First-principles data

[at 0 K, r2SCAN] KZnP₃O₉ (P-6c2): largest clamped Pockels coefficient r = 0.09 pm/V, largest clamped n³r over the permittivity along the field = 0.06 pm/V, clamped n³r in the best direction = 0.4 pm/V
[at 0 K, r2SCAN] CsBi4F13 (I-4): largest clamped Pockels coefficient r = 3.62 pm/V, clamped n³r in the best direction = 18.5 pm/V, largest clamped n³r over the permittivity along the field = 0.85 pm/V
[at 0 K, r2SCAN+rVV10] Sr₄SbAsO (I4mm): largest clamped Pockels coefficient r = 1.61 pm/V, largest clamped n³r = 29.8 pm/V, clamped n³r over the permittivity along the field in the best direction = 2.07 pm/V
[at 0 K, r2SCAN] PbGeS₃ (Cc): largest clamped Pockels coefficient r = 11.34 pm/V, largest clamped n³r = 172.6 pm/V, largest clamped n³r over the permittivity along the field = 12.31 pm/V
[at 0 K, r2SCAN] Ba₂SrTaO₅(OH) (P1): largest clamped Pockels coefficient r = 5.78 pm/V, clamped n³r in the best direction = 41.9 pm/V, largest clamped n³r over the permittivity along the field = 1.90 pm/V
[at 0 K, r2SCAN] CsPbF3 (R3c): largest clamped Pockels coefficient r = 9.32 pm/V, clamped n³r in the best direction = 43.3 pm/V, largest clamped n³r over the permittivity along the field = 3.17 pm/V
[at 0 K, the Pockels tensor] Rb2MgGeBr6 (P21/c): largest clamped Pockels coefficient r = 0.00 pm/V, largest clamped n³r over the permittivity along the field = 0.00 pm/V, clamped n³r in the best direction = 0.0 pm/V
[at 0 K, r2SCAN+rVV10] Li₃MoO₄(OH) (Cc): largest clamped Pockels coefficient r = 17.91 pm/V, clamped n³r in the best direction = 140.6 pm/V, largest clamped n³r over the permittivity along the field = 7.87 pm/V